Simulation summary

Crystal  Space group  Functional  Average Bader charge of Na [e]  Average Bader charge of H [e]  Average Bader charge of C [e]  Average Bader charge of O [e]
C$_{10}$H$_{13}$NaO$_9$  P$\bar{1}$, #2  r2SCAN+rVV10  0.90  0.31  0.65  -1.26